{"formula": "La2IrAl3", "sg": "P63/mmc", "xc": "DFT-r2SCAN", "La 5d PDOS at E_F (states/eV/La atom)": 0.91, "La 4f PDOS at E_F (states/eV/La atom)": 0.093, "Ir 5d PDOS at E_F (states/eV/Ir atom)": 0.54, "Al 3p PDOS at E_F (states/eV/Al atom)": 0.18}
{"formula": "TiV2Pd9", "sg": "P4/mmm", "xc": "DFT-r2SCAN", "Ti 3d PDOS at E_F (states/eV/Ti atom)": 0.45, "V 3d PDOS at E_F (states/eV/V atom)": 1.60, "Pd 4d PDOS at E_F (states/eV/Pd atom)": 0.24}
{"formula": "Sr2PdPtN", "sg": "P4/mmm", "xc": "DFT-r2SCAN", "Sr 4d PDOS at E_F (states/eV/Sr atom)": 0.24, "Pd 4d PDOS at E_F (states/eV/Pd atom)": 0.044, "Pt 5d PDOS at E_F (states/eV/Pt atom)": 0.34, "N 2p PDOS at E_F (states/eV/N atom)": 0.34}
{"formula": "Ag14AuBi", "sg": "Amm2", "xc": "DFT-r2SCAN", "Ag 4d PDOS at E_F (states/eV/Ag atom)": 0.039, "Au 5d PDOS at E_F (states/eV/Au atom)": 0.081, "Bi 6s PDOS at E_F (states/eV/Bi atom)": 0.052, "Bi 6p PDOS at E_F (states/eV/Bi atom)": 0.52}
{"formula": "La2Ag5Al5", "sg": "Pmmm", "xc": "DFT-r2SCAN", "La 5d PDOS at E_F (states/eV/La atom)": 0.63, "La 4f PDOS at E_F (states/eV/La atom)": 0.079, "Ag 4d PDOS at E_F (states/eV/Ag atom)": 0.044, "Al 3p PDOS at E_F (states/eV/Al atom)": 0.29}
{"formula": "La4RuCd", "sg": "F-43m", "xc": "DFT-r2SCAN", "La 5d PDOS at E_F (states/eV/La atom)": 1.05, "La 4f PDOS at E_F (states/eV/La atom)": 0.084, "Ru 4d PDOS at E_F (states/eV/Ru atom)": 0.39, "Cd 4d PDOS at E_F (states/eV/Cd atom)": 0.016}
{"formula": "Zr2AlGe3", "sg": "Amm2", "xc": "DFT-r2SCAN", "Zr 4d PDOS at E_F (states/eV/Zr atom)": 0.49, "Al 3p PDOS at E_F (states/eV/Al atom)": 0.14, "Ge 4s PDOS at E_F (states/eV/Ge atom)": 0.011, "Ge 4p PDOS at E_F (states/eV/Ge atom)": 0.10}
{"formula": "Ti3NiIr2InAl2", "sg": "Amm2", "xc": "DFT-r2SCAN", "Ti 3d PDOS at E_F (states/eV/Ti atom)": 0.31, "Ni 3d PDOS at E_F (states/eV/Ni atom)": 0.20, "Ir 5d PDOS at E_F (states/eV/Ir atom)": 0.072, "In 5s PDOS at E_F (states/eV/In atom)": 0.006, "In 5p PDOS at E_F (states/eV/In atom)": 0.10, "Al 3p PDOS at E_F (states/eV/Al atom)": 0.10}
{"formula": "V2Fe3Al", "sg": "Cmmm", "xc": "DFT-r2SCAN", "V 3d PDOS at E_F (states/eV/V atom)": 0.66, "Fe 3d PDOS at E_F (states/eV/Fe atom)": 0.63, "Al 3p PDOS at E_F (states/eV/Al atom)": 0.19}
{"formula": "Y3Co2Si7", "sg": "Cmmm", "xc": "DFT-r2SCAN", "Y 4d PDOS at E_F (states/eV/Y atom)": 0.50, "Co 3d PDOS at E_F (states/eV/Co atom)": 0.76, "Si 3p PDOS at E_F (states/eV/Si atom)": 0.26}
{"formula": "ErHg3", "sg": "P63/mmc", "xc": "DFT-r2SCAN", "Er 5d PDOS at E_F (states/eV/Er atom)": 0.98, "Hg 5d PDOS at E_F (states/eV/Hg atom)": 0.020}
{"formula": "URu2Rh", "sg": "P4/mmm", "xc": "DFT-r2SCAN", "U 6d PDOS at E_F (states/eV/U atom)": 0.27, "U 5f PDOS at E_F (states/eV/U atom)": 0.85, "Ru 4d PDOS at E_F (states/eV/Ru atom)": 0.51, "Rh 4d PDOS at E_F (states/eV/Rh atom)": 0.35}
{"formula": "YRhGe2", "sg": "Immm", "xc": "DFT-r2SCAN", "Y 4d PDOS at E_F (states/eV/Y atom)": 0.32, "Rh 4d PDOS at E_F (states/eV/Rh atom)": 0.26, "Ge 4s PDOS at E_F (states/eV/Ge atom)": 0.021, "Ge 4p PDOS at E_F (states/eV/Ge atom)": 0.17}
{"formula": "MoNi2Rh6", "sg": "C2/m", "xc": "DFT-r2SCAN", "Mo 4d PDOS at E_F (states/eV/Mo atom)": 0.48, "Ni 3d PDOS at E_F (states/eV/Ni atom)": 1.08, "Rh 4d PDOS at E_F (states/eV/Rh atom)": 0.99}
{"formula": "Ni9CuGa2", "sg": "P4/mmm", "xc": "DFT-r2SCAN", "Ni 3d PDOS at E_F (states/eV/Ni atom)": 0.70, "Cu 3d PDOS at E_F (states/eV/Cu atom)": 0.36, "Ga 4s PDOS at E_F (states/eV/Ga atom)": 0.11, "Ga 4p PDOS at E_F (states/eV/Ga atom)": 0.15}
{"formula": "BaAg2Ga5", "sg": "Immm", "xc": "DFT-r2SCAN", "Ba 5d PDOS at E_F (states/eV/Ba atom)": 0.33, "Ag 4d PDOS at E_F (states/eV/Ag atom)": 0.077, "Ga 4s PDOS at E_F (states/eV/Ga atom)": 0.071, "Ga 4p PDOS at E_F (states/eV/Ga atom)": 0.33}